Within PBEsol+SOC, K2NaFeF6 (Fm-3m, No. 225) is found to have a largest spin moment on one atom of 4.141 μB and a largest orbital moment on one atom, in size of 0.014 μB.

CuGaSi2O6 (R3, No. 146) was studied in r²SCAN, where its volume equals 9 Å³ per atom.

CuGa2AsS2 (I-4m2) (-2% uniaxial strain along [100]) was studied in PET-MAD-S 1.6+D3(BJ) (machine-learned potential), where its energy relative to the unstrained cell equals 2.700 meV/atom and its uniaxial stress, positive in tension equals -2.143 GPa.

cubic magnesium peroxide was studied in PBEsol, where its mean electronic relative permittivity equals 3.051, its long-wavelength refractive index (mean over directions) equals 1.747 and its birefringence (extraordinary less ordinary index) equals 0.000.

V6CoNi (Pm-3, No. 200) was studied in r²SCAN, where its formation energy equals -0.2 eV per atom.

Within r²SCAN, the (20-1) Sr2Cu2ZrSe5 surface (C2/m, No. 12) (top layer a half layer of ZrSe2, then Cu) is found to have an outer atoms move out from slab middle (Zr) of -0.63 Å.

Within r²SCAN, TaO(AsO4) (P4/n, No. 85) (at T = 600 K) is found to have a lattice thermal conductivity of 5.1 W/(m K), an isotopically pure lattice thermal conductivity of 5.1 W/(m K), a lattice thermal conductivity in 100 nm grains of 4.0 W/(m K), a lattice thermal diffusivity of 1.7 mm²/s, an isochoric heat capacity of 3.00 MJ/(m³ K) and a heat capacity weighted anharmonic linewidth percent of frequency of 3.1.

Within r²SCAN, Yb4MgPd (F-43m, No. 216) is found to have a formation energy of -0.4 eV per atom.

Within PBEsol, Fe2CoPt (I4/mmm, No. 139) is found to have a lattice constant a of 3.653 Å, a lattice constant c of 7.270 Å, a density of 12.52 g/cm³, a mean distance to the nearest neighbour of 2.577 Å and a mean distance from Fe to its 12 nearest neighbours of 2.579 Å.

Within r²SCAN, Sr4MgFe2O6S2 (P-4m2, No. 115) (at T = 600 K) is found to have a frequency below which heat is carried in 100 nm grains (50%) of 85 cm-1 and a frequency below which heat is carried in 100 nm grains (90%) of 350 cm-1.

ZnGaAsS (R3m, No. 160) was studied in HSE06, where its theoretical band gap equals 1.9 eV.

Mn3Cr2O8 (C2/m) was studied in r2SCAN+U, where its elastic constant (C44) equals 84.4 GPa, its elastic constant (C55) equals 83.7 GPa, its elastic constant (C66) equals 94.5 GPa, its elastic constant (C15) equals -18.4 GPa, its elastic constant (C25) equals -8.0 GPa and its elastic constant (C35) equals -35.4 GPa.

Within HSE03, SnPtS2Se2 (Cm, No. 8) is found to have a theoretical smallest direct gap of 1.535 eV.

Sr2Pt5Au5 (Pmmm, No. 47) was studied in r²SCAN, where its mean interband ε2 from 800 to 2500 nm equals 27.

stannous bromide (P63/m, No. 176) was studied in r2SCAN + SOC, where its valence spin splitting equals 0.00 meV, its valence spin splitting coefficient α equals 0.00 eV Å, its conduction spin splitting equals 0.00 meV and its conduction spin splitting coefficient α equals 0.00 eV Å.

Rb4IBr3 (I4/mmm, No. 139) was studied in r²SCAN, where its r2SCAN gap without the coupling equals 4.74 eV.

Within PET-OMAD-S (machine-learned potential), BeZn2SSe2 (Imm2, No. 44) (remark: without LO-TO splitting) is found to have a highest zone-center phonon of 525 cm⁻¹.

A Zn_Al center in Ca2LaAlN (P2/m, No. 10) (1 of 6 replaced) was studied in LDA, where its density of states within about 0.4 eV of the Fermi level equals 0.782 states/eV per atom.

Within r²SCAN, MnFe6Ga (P-6m2) is found to have an interband ε2 (0.5 eV) of 65, an interband ε2 (0.75 eV) of 54, an interband ε2 (1 eV) of 41, an interband ε2 (1.25 eV) of 37, an interband ε2 (1.5 eV) of 30 and an interband ε2 (2 eV) of 33.

Within r2SCAN+U, PaPu2F11 (Ibam) is found to have a magnetic moment of 0.7 μB per atom.

A P_Se center in Si2Se (Cmcm, No. 63) (Δμ at the growth limit of lowest defect ΔH_f) was studied in r2SCAN+rVV10 with HSE06 band edges, where its formation energy with Fermi level at valence band top (charge +1) equals 1.66 eV, its formation energy with Fermi level at valence band top (charge 0) equals 1.02 eV and its formation energy with Fermi level at valence band top (charge -1) equals 1.26 eV.

La6ZnBi2 (P-62m, No. 189) was studied in r2SCAN+rVV10, where its states at the Fermi level equals 0.57 per eV per atom.

Within r2SCAN+rVV10, K2SiAs2 (Ibam, No. 72) is found to have a volume of 29 Å³ per atom.

Within r2SCAN and r2SCAN+rVV10, CuHg2AlTe4 (Pmn21, No. 31) is found to have a highest polar longitudinal frequency of 316 cm-1.

Within r²SCAN, Lu8O8H7F (R3m, No. 160) (at 10 GPa) is found to have a volume of 11 Å³ per atom.

Within HSE06, the (101) MgIn2SnAs4 surface (I-42m, No. 121) (top layer a half layer of Mg, then As, from the bulk band edges) is found to have a surface electron affinity of 4.2 eV.

Within r2SCAN+rVV10, the Mössbauer signal from 119Sn nuclei in Li2SnGeBr6 (R3, No. 146) is found to have an isomer shift against CaSnO3 or SnO2 (Sn) of 3.92 mm/s, a quadrupole splitting (Sn) of 0.66 mm/s, a field gradient Vzz (Sn) of -7.99 ×10²¹ V/m² and a field gradient's asymmetry (Sn) of 0.00.

Within r²SCAN, Zr2Rh3Cu (P-3m1, No. 164) is found to have a bulk modulus of 188 GPa.

ZrPt3S3Se5 (Pm) was studied in PET-OMAD-S+D3(BJ) (machine-learned potential) (remark: doubtful: it relaxed to a cell whose proportions differ from the given one's by over 8%), where its shear modulus (Hill average) equals 27.96 GPa, its Young's modulus (Hill average) equals 73.12 GPa and its Poisson's ratio (Hill average) equals 0.308.

InSe(0001) [P63/mmc] on orthorhombic SrV2O6(001) was studied in r2SCAN+rVV10 with HSE06 band edges, where its valence offset (film less substrate) equals 2.57 eV and its conduction offset (film less substrate) equals -0.51 eV.

Within HSE06, a (010) film of Ru2PtGa3 (about 13 Å thick ({110} on the underlying cubic axes), with Ir for the outermost Ru) is found to have a theoretical band gap of 0.0 eV.

Within HSE06, Ta4Mo (R-3m, No. 166) is found to have a volume of 17 Å³ per atom.